According to LDA, face-centered cubic Ir has a volume of the unit cell of 55.03 Å³ and a number of atoms in the cell of 4.

According to PBEsol, As2In3Sb [No. 156] has a volume of the unit cell of 180.5 Å³ and a number of formula units Z of 1.

According to r2SCAN+rVV10, LuO5Tc [No. 82] has a volume of the unit cell of 216.3 Å³ and a number of atoms in the cell of 14.

At the PET-OMat-S (machine-learned potential) level, Pd4Ni2Ge3 [Amm2] shows a volume of the unit cell (Z = 2) of 259.4 Å³.

At the WC level, Br2CdF2Rb2 [No. 139] shows a volume of the unit cell (14 atoms) of 351.2 Å³.

At the PBE level, MnFePt2Ni4 [C2/m] shows a volume of the unit cell of 202.8 Å³ and a number of atoms in the cell of 16.

According to rVV10, Hf2ZrSeTe5 [P3m1] has a volume of the unit cell (Z = 1) of 273.8 Å³ and a volume per atom of 30.42 Å³.

At the r2SCAN+rVV10 level, BaO7SnV2 [No. 7] shows a volume of the unit cell of 687.3 Å³ and a number of formula units Z of 4.

At the r2SCAN+rVV10 level, orthorhombic Bi2Se3 [Pnma] shows a volume of the unit cell of 568.8 Å³ and a number of atoms in the cell of 20.

At the r2SCAN+U level, Ga3TiO6 [C2/m] shows a volume of the unit cell of 500.8 Å³ and a number of atoms in the cell of 40.

At the PBEsol level, Co3Ge2SiZr3 [No. 174] shows a volume of the unit cell (9 atoms) of 133.2 Å³.

At the MS1 level, Sc2SeTl [No. 160] shows a volume of the unit cell (hexagonal axes) of 274.6 Å³, a number of formula units Z of 3 and a volume per atom of 22.88 Å³.

According to PET-OMAD-S (machine-learned potential), diamond-cubic Ge has a volume of the unit cell (8 atoms) of 182.4 Å³ and a volume per atom of 22.80 Å³.

At the r2SCAN level, TaNi3Si2 [C2/m] shows a volume of the unit cell (Z = 6) of 442.8 Å³ and a volume per atom of 12.30 Å³.

According to LDA, Rh3Ru7 [No. 187] has a volume of the unit cell (Z = 1) of 131.3 Å³.

According to SevenNet-l3i5 (machine-learned potential), Au5CuSn6 [P-3m1] has a volume of the unit cell (Z = 1) of 277.2 Å³.

According to optB88-vdW, ordered Cd0.2Hg0.8Se0.2Te0.8 [No. 44] has a volume of the unit cell of 679.7 Å³ and a number of atoms in the cell of 20.

According to r2SCAN, MgS2 [No. 205] has a volume of the unit cell (12 atoms) of 227.9 Å³.

According to PBE, AlIn3P4 [No. 115] has a volume of the unit cell of 198.7 Å³ and a number of formula units Z of 1.

According to SevenNet-l3i5+D3(BJ) (machine-learned potential), ordered K0.5Na0.5O4I [No. 166] has a volume of the unit cell (hexagonal axes) of 607.8 Å³ and a number of atoms in the cell of 36.

At the r2SCAN+rVV10 level, CsAgCl2 [Cmcm] shows a volume of the unit cell (16 atoms) of 463.4 Å³.

At the r2SCAN+U+rVV10 level, FeOBr [P21/c] shows a volume of the unit cell of 252.1 Å³ and a number of formula units Z of 4.

At the r2SCAN level, LaZn2 [Imma] shows a volume of the unit cell of 263.3 Å³ and a number of atoms in the cell of 12.

According to r2SCAN, Pd12Sc3Ti [No. 164] has a volume of the unit cell (16 atoms) of 247.8 Å³.